First-principles data

When n-type conduction in InPO4 (Pnma, #62) is calculated with r²SCAN + spin-orbit coupling, the S (300 K, doping 1e+18 cm⁻³) is -380 μV K⁻¹, the S (300 K, doping 1e+19 cm⁻³) is -191 μV K⁻¹ and the S (300 K, doping 1e+20 cm⁻³) is -58 μV K⁻¹.

When p-type conduction in InLaGeS4 (P21, #4) is calculated with r²SCAN + spin-orbit coupling, the S (300 K, doping 1e+18 cm⁻³) is 541 μV K⁻¹, the S (300 K, doping 1e+19 cm⁻³) is 344 μV K⁻¹, the S (300 K, doping 1e+20 cm⁻³) is 161 μV K⁻¹ and the S (300 K, doping 1e+21 cm⁻³) is 38 μV K⁻¹.

When p-type conduction in Ta2BaN4 (Cc, #9) is calculated with r²SCAN + spin-orbit coupling, the S (300 K, doping 1e+18 cm⁻³) is 665 μV K⁻¹, the S (300 K, doping 1e+19 cm⁻³) is 467 μV K⁻¹, the S (300 K, doping 1e+20 cm⁻³) is 272 μV K⁻¹ and the S (300 K, doping 1e+21 cm⁻³) is 100 μV K⁻¹.

We ran HSE06 on p-type conduction in SmKTe2 (R-3m, #166) and found that its S (300 K, doping 1e+18 cm⁻³) is 493 μV K⁻¹, its S (300 K, doping 1e+19 cm⁻³) is 298 μV K⁻¹, its S (300 K, doping 1e+20 cm⁻³) is 128 μV K⁻¹ and its S (300 K, doping 1e+21 cm⁻³) is 25 μV K⁻¹.

We ran HSE06 + spin-orbit coupling on n-type conduction in KH4F5 (I41/a, #88) and found that its S (300 K, doping 1e+18 cm⁻³) is -434 μV K⁻¹, its S (300 K, doping 1e+19 cm⁻³) is -241 μV K⁻¹ and its S (300 K, doping 1e+20 cm⁻³) is -85 μV K⁻¹.

When p-type conduction in Mg4SrBa3F16 (Cm, #8) is calculated with r²SCAN + spin-orbit coupling (remark: The holes are so heavy that they may hop rather than move in bands, which the calculation assumes), the S (300 K, doping 1e+18 cm⁻³) is 714 μV K⁻¹, the S (300 K, doping 1e+19 cm⁻³) is 515 μV K⁻¹, the S (300 K, doping 1e+20 cm⁻³) is 316 μV K⁻¹ and the S (300 K, doping 1e+21 cm⁻³) is 109 μV K⁻¹.

When p-type conduction in Sr2BaAs2 (P-3m1, #164) is calculated with r²SCAN + spin-orbit coupling, the S (300 K, doping 1e+18 cm⁻³) is 735 μV K⁻¹, the S (300 K, doping 1e+19 cm⁻³) is 536 μV K⁻¹, the S (300 K, doping 1e+20 cm⁻³) is 339 μV K⁻¹ and the S (300 K, doping 1e+21 cm⁻³) is 146 μV K⁻¹.

When p-type conduction in PbSe2 (I4/mcm, #140) is calculated with r²SCAN + spin-orbit coupling (remark: The undoped crystal's own electrons and holes change the coefficient by 10 μV/K or more up to 10²⁰ per cm³ at 300 K, up to 10²⁰ at 600 K and up to 10²⁰ at 900 K, and the second set's often at heavier doping and lower temperature too. Those values, of which some even have their sign reversed, hang on the overlap, and on giving electrons and holes the same relaxation time. r2SCAN can close a real gap. HSE06 gives these bands no gap), the S (300 K, doping 1e+18 cm⁻³) is -26 μV K⁻¹, the S (300 K, doping 1e+19 cm⁻³) is -17 μV K⁻¹, the S (300 K, doping 1e+20 cm⁻³) is 65 μV K⁻¹ and the S (300 K, doping 1e+21 cm⁻³) is 26 μV K⁻¹.